Crystal	Space group	Case	Functional	Remark	Result
B6EuMn2	Immm	-	r²SCAN	-	bulk modulus B 186 GPa
LiS2Y	P-3m1	-	SevenNet-0 (machine-learned potential)	-	C11 93.62 GPa; C12 33.14 GPa; C13 12.73 GPa; C33 85.22 GPa; C44 1.67 GPa
ordered Mg0.5Zn0.5Se	Cm	-	HSE06	-	computed smallest direct gap 3.00 eV; computed electronic band gap Eg with SOC included 2.86 eV; computed direct band gap with SOC 2.86 eV
B4Rh15Y5	P4/mmm	-	r²SCAN	-	4d orbital population per Y atom (occupied states) 2.0; mean energy of the filled yttrium 4d states measured from the Fermi level -2.63 eV; 4d orbital population per Rh atom (occupied states) 8.3; mean energy of the filled rhodium 4d states measured from the Fermi level -2.51 eV; 2p orbital population per B atom (occupied states) 2.4; mean energy of the filled boron 2p states measured from the Fermi level -4.37 eV
CuNaTe3U	Cmcm	-	r²SCAN+rVV10	-	principal EFG component Vzz at the Na site -0.25 ×10²¹ V/m²; asymmetry parameter of the electric field gradient at Na 0.03; Na quadrupolar coupling magnitude 0.631 MHz; highest Na NQR frequency 0.315 MHz; principal EFG component Vzz at the Cu site -0.42 ×10²¹ V/m²; asymmetry parameter of the electric field gradient at Cu 0.46
CGaTi3	Pm-3m	-	r²SCAN	-	formation energy from the elements -0.70 eV/atom
ClMnO3Sr2	P4/nmm	(100) face, 7.7 Å slab	LDA	doubtful: it includes the strain energy of another functional's geometry	specific surface energy 1.03 J/m^2
Eu2Re6S11	R-3c	-	r²SCAN	-	shear modulus G 32.9 GPa; elastic modulus (E) 84.2 GPa; Poisson's coefficient ν 0.28; theoretical density 7.87 g/cc; bulk modulus −V(∂P/∂V) 60.4 GPa; universal elastic anisotropy index 0.70